Calculations on the (001) face of La4Pt2Bi intermetallic (Cmcm) (outermost layer half a plane of LaBi, subsurface La) with DFT (r2SCAN) yield an outward relaxation of surface La atoms relative to the slab center of -0.06 Å and an outward relaxation of surface Bi atoms relative to the slab center of -0.32 Å. With r2SCAN+U, we obtain for the (111) face of strontium manganese titanium oxide Sr2MnTiO6 (Fm-3m) (outermost layer half a plane of Mn, subsurface SrO3) an outward relaxation of surface Mn atoms relative to the slab center of -0.30 Å. Calculations on the (131) face of tantalum vanadium boride TaVB3 (Cmcm) (outermost layer B, subsurface B and VB) with DFT (r2SCAN) yield an outward relaxation of surface B atoms relative to the slab center of -0.15 Å. With DFT (r2SCAN), we obtain for the (010) face of Ca2LaRh intermetallic (Cmcm) (outermost layer La, subsurface 2 Ca) an outward relaxation of surface La atoms relative to the slab center of -0.01 Å. With DFT (r2SCAN), we obtain for the (011) face of Ba2CaH6P4O16 (P21/c) (outermost layer BaHO2, subsurface HO) an outward relaxation of surface O atoms relative to the slab center of 0.00 Å, an outward relaxation of surface H atoms relative to the slab center of -0.98 Å and an outward relaxation of surface Ba atoms relative to the slab center of -0.31 Å. Calculations on the (10-1) face of CoMnP2O8 (P21/m) (outermost layer 2 O, subsurface O) with r2SCAN+U yield an outward relaxation of surface O atoms relative to the slab center of -0.07 Å. Calculations on the (001) face of hafnium zirconium nitride HfZr5N5 (C2/m) (outermost layer half a plane of Zr, subsurface ZrN) with DFT (r2SCAN) yield an outward relaxation of surface Zr atoms relative to the slab center of -0.16 Å. Calculations on the (101) surface of ZnIn2SnP4 (I-42m) (ending in half a plane of Zn over P) with DFT (r2SCAN) yield an outward relaxation of surface Zn atoms relative to the slab center of -0.93 Å. Calculations on the (100) face of cubic HoH2 (outermost layer half a plane of Ho, subsurface 2 H) with DFT (r2SCAN) yield an outward relaxation of surface Ho atoms relative to the slab center of -0.20 Å. Calculations on the (010) face of Ta2K3AsS11 (Cc) (outermost layer S, subsurface 2 K) with DFT (r2SCAN) yield an outward relaxation of surface S atoms relative to the slab center of 0.09 Å. Calculations on the (11-24) face of BaHgSn intermetallic (P63/mmc) (outermost layer BaHgSn, subsurface BaHgSn) with DFT (r2SCAN) yield an outward relaxation of surface Hg atoms relative to the slab center of -0.29 Å, an outward relaxation of surface Sn atoms relative to the slab center of 0.21 Å and an outward relaxation of surface Ba atoms relative to the slab center of -0.07 Å. Calculations on the (001) surface of La5Si3 (I4/mcm) (ending in half a plane of Si over 2 La) with DFT (r2SCAN) yield an outward relaxation of surface Si atoms relative to the slab center of -0.69 Å.